DFT results

r2SCAN meta-GGA run on orthorhombic CuH4Li3 [Pmn21, #31] finished: formation energy per atom = -0.3 eV/atom
GGA-PBEsol run on TaRu4Al3 [Pmmm] finished: formation energy per atom = -0.6 eV/atom
r2SCANh run on orthorhombic Cs2Ge3Te8Zn [P212121, #19] finished: formation energy per atom = -0.5 eV/atom
LAK run on fluorite-type H2Pr finished: formation energy per atom = -0.7 eV/atom; vs measured: formation enthalpy = -47.4 kcal/mol (298 K)
r2SCAN+rVV10 run on monoclinic C3H6N6O [P21/c, #14] finished: formation energy per atom = 0.1 eV/atom
r2SCAN meta-GGA run on Ta2WNbP4 [P-6m2] finished: formation energy per atom = -0.9 eV/atom
r2SCAN+rVV10 run on monoclinic AsO4Ta [C2/m, #12] finished: formation energy per atom = -2.3 eV/atom
r2SCAN+rVV10 run on triclinic AsCdGePSn [P1, #1] finished: formation energy per atom = -0.1 eV/atom
HSE06 hybrid DFT run on rhombohedral Co2Cu3Mo3 [R32, #155] (remark: doubtful: a missing or small moment may come from starting with too little spin, or none) finished: formation energy per atom = 0.7 eV/atom
r2SCAN meta-GGA run on tetragonal BiCMg2Sc [P4/mmm, #123] finished: formation energy per atom = -0.4 eV/atom
MACE-MPA-0 (machine-learned potential) run on tetragonal CaCuPtSi2 [I-4m2, #119] finished: formation energy per atom = -0.7 eV/atom
GGA-PBEsol run on monoclinic BaO11Ti5 [P21/c, #14] finished: formation energy per atom = -3.2 eV/atom
r2SCAN meta-GGA run on rock-salt AsIn finished: formation energy per atom = -0.1 eV/atom; vs measured: AsIn (F-43m): formation enthalpy = -58.6 kJ/mol (298 K)
GGA-PBEsol run on cubic CuInMg [F-43m, #216] finished: formation energy per atom = -0.1 eV/atom
r2SCAN+rVV10 run on orthorhombic HfMoO4 [Cmmm, #65] finished: formation energy per atom = -2.9 eV/atom
r2SCAN meta-GGA run on orthorhombic NaPdZn [Pnma, #62] finished: formation energy per atom = -0.2 eV/atom